Calculated properties

We ran PET-OMat-S (machine-learned potential) on NiPt5Fe6 (space group #71) and found that its cell volume (24 atoms) is 325.3 Å³. We ran DFT-PBEsol on RbAg3Se2 (space group P-3m1) and found that its conventional cell volume (Z = 1) is 178.9 Å³. We ran GFN1-xTB (tight binding) on PbSnGe10 (space group #8) and found that its cell volume is 629.5 Å³, its number of atoms in the cell is 24 and its volume per atom is 26.23 Å³. We ran DFT (r2SCAN) on TaAlSrBaO6 (space group #216) and found that its conventional cell volume (40 atoms) is 490.9 Å³. We ran DFT (r2SCAN) on AlZnSrF7 (space group #15) and found that its cell volume (80 atoms) is 923.2 Å³. When Hf3GeO8 (space group #47) is calculated with MS1, the unit cell volume is 141.4 Å³, the number of atoms in the cell is 12 and the volume per atom is 11.79 Å³. When SnWO4 (space group Pnma) is calculated with r²SCAN+rVV10, the unit cell volume (24 atoms) is 415.9 Å³. We ran optB88-vdW on HfPbSrBaO6 (space group #216) and found that its unit cell volume is 610.3 Å³ and its number of atoms in the cell is 40.